Calculated properties

RbCuC2 in P42/mmc
functional: r2SCAN+SOC
spin-splitting energy ΔE (VB): 0.00 meV
spin-splitting parameter α of the valence band: 0.00 eV Å
spin splitting ΔCB: 0.00 meV
conduction-band spin-splitting coefficient α: 0.00 eV Å

Cs3LaU2O9 in P-3m1
functional: r2SCAN+SOC
spin-splitting energy ΔE (VB): 0.00 meV
spin-splitting parameter α of the valence band: 0.00 eV Å
spin splitting ΔCB: 0.00 meV
conduction-band spin-splitting coefficient α: 0.00 eV Å

C7H5NSSe in P21/c
functional: r2SCAN+SOC
spin-splitting energy ΔE (VB): 0.00 meV
spin-splitting parameter α of the valence band: 0.00 eV Å
spin splitting ΔCB: 0.00 meV
conduction-band spin-splitting coefficient α: 0.00 eV Å

SrMg2Ti2O7 in Imm2
functional: r2SCAN+SOC
spin-splitting energy ΔE (VB): 0.00 meV
spin splitting ΔCB: 0.00 meV

BaMg3TiN4 in Cm
functional: r2SCAN+SOC
spin-splitting energy ΔE (VB): 8 meV
spin splitting ΔCB: 16 meV

C12H14N2OS in P-1
functional: r2SCAN+SOC
spin-splitting energy ΔE (VB): 0.00 meV
spin-splitting parameter α of the valence band: 0.00 eV Å
spin splitting ΔCB: 0.00 meV
conduction-band spin-splitting coefficient α: 0.00 eV Å

AgTaF6 in R-3
functional: r2SCAN+SOC
spin-splitting energy ΔE (VB): 0.00 meV
spin-splitting parameter α of the valence band: 0.00 eV Å
spin splitting ΔCB: 0.00 meV
conduction-band spin-splitting coefficient α: 0.00 eV Å

NaInAs in C2/m
functional: r2SCAN+SOC
spin-splitting energy ΔE (VB): 0.00 meV
spin-splitting parameter α of the valence band: 0.00 eV Å
spin splitting ΔCB: 0.00 meV
conduction-band spin-splitting coefficient α: 0.00 eV Å